Within HSE, NbRu2Zn (Fm-3m) is found to have a unit cell volume (Z = 4) of 230.1 Å³.

Cu2ZrSiS5 (C2) was studied in r²SCAN, where its unit cell volume equals 743.8 Å³ and its number of formula units Z equals 4.

Within GGA-PBEsol, SrH2F4 (Fddd) is found to have a volume of the unit cell of 688.7 Å³ and a number of formula units Z of 8.

Within GGA-PBEsol, BeZnSi2As4 (I-42m) is found to have a volume of the unit cell (Z = 2) of 318.3 Å³.

Within r2SCAN+rVV10, Sc3SnB (Pm-3m) is found to have a unit-cell volume of 99.55 Å³ and a number of formula units Z of 1.

Within PET-OMAD-S (machine-learned potential), HfZr2SnS8 (C2/m) is found to have a volume of the conventional unit cell (24 atoms) of 543.9 Å³.

Within r2SCAN+rVV10, SiTe (Cmc21) is found to have a conventional cell volume (Z = 4) of 229.8 Å³ and a volume per atom of 28.73 Å³.

VW2 (Fmmm) was studied in r²SCAN, where its cell volume V equals 180.5 Å³ and its number of atoms in the cell equals 12.

SrSn3Se4 (Pm-3m) was studied in r²SCAN, where its unit cell volume (8 atoms) equals 226.7 Å³.

BaLa2Ni (R3m) was studied in GGA-PBEsol, where its cell volume (hexagonal axes, 12 atoms) equals 425.1 Å³.

CoPtNi3Al3 (P4mm) was studied in GGA-PBEsol, where its volume of the conventional unit cell equals 94.51 Å³ and its number of atoms in the cell equals 8.

MgNb2Si2 (P4/mbm) was studied in r²SCAN, where its unit-cell volume equals 160.2 Å³ and its number of atoms in the cell equals 10.

SnIn4Se7 (P-3m1) was studied in rVV10, where its cell volume V (Z = 1) equals 321.3 Å³ and its volume per atom equals 26.77 Å³.

Within r²SCAN, Pt5InAs (P4/mmm) is found to have a cell volume V (7 atoms) of 114.9 Å³.

Within r²SCAN, Y4CAsS2 (I4/mmm) is found to have a volume of the unit cell (Z = 2) of 336.5 Å³ and a volume per atom of 21.03 Å³.

TiNi3SiGe (P-6m2) was studied in GGA-PBEsol, where its volume of the conventional unit cell (6 atoms) equals 73.65 Å³.

Within PET-OMat-S (machine-learned potential), PtRh3 (P4/mmm) is found to have a unit cell volume of 57.71 Å³, a number of formula units Z of 1 and a volume per atom of 14.43 Å³.

Within PET-MAD-S 1.6 (machine-learned potential), NaAuF4 (I4/mcm) is found to have a volume of the conventional unit cell of 329.1 Å³, a number of formula units Z of 4 and a volume per atom of 13.71 Å³.

Dy5InAl2 (I4/mcm) was studied in r²SCAN, where its unit-cell volume (32 atoms) equals 876.8 Å³.

RbNaCa2P2 (P4mm) was studied in r2SCAN+D4, where its unit cell volume equals 183.4 Å³, its number of atoms in the cell equals 6 and its volume per atom equals 30.57 Å³.

CaMn2Si2 (I4/mmm) was studied in r²SCAN, where its conventional cell volume equals 175.8 Å³ and its number of atoms in the cell equals 10.

Within GGA-PBEsol, cubic BaSnO3 (Pm-3m) is found to have a unit cell volume (Z = 1) of 70.18 Å³.

Within AM05, Zn2Sc2Zr (I4/mmm) is found to have a cell volume V (10 atoms) of 191.6 Å³ and a volume per atom of 19.16 Å³.

Within r²SCAN, CaMgTi2O6 (Pmc21) is found to have a cell volume V (20 atoms) of 211.2 Å³.

Within r²SCAN, Sr3Ca3Ga4 (Amm2) is found to have a volume of the unit cell of 633.6 Å³ and a number of atoms in the cell of 20.

SnC2N2S2 (P-1) was studied in r2SCAN+rVV10, where its cell volume V (14 atoms) equals 270.8 Å³.

Within r2SCAN+rVV10, Ta6Mo5Os (Immm) is found to have a unit cell volume (Z = 2) of 392.9 Å³.

Within r2SCAN+SOC, Rb2NaInI4 (P2/m) is found to have a volume of the conventional unit cell (Z = 1) of 355.6 Å³.

CoCu4Sn7 (Cmm2) was studied in r²SCAN, where its volume of the unit cell equals 471.3 Å³, its number of formula units Z equals 2 and its volume per atom equals 19.64 Å³.

Co2Ni3Ag (P4/mmm) was studied in SevenNet-0 (machine-learned potential), where its unit cell volume equals 73.02 Å³ and its number of atoms in the cell equals 6.

BeCdSn2P4 (I-4) was studied in PET-OMAD-S (machine-learned potential), where its unit cell volume equals 353.7 Å³ and its number of atoms in the cell equals 16.

Ba6CuAg3 (P21/m) was studied in r²SCAN, where its unit-cell volume (20 atoms) equals 851.4 Å³.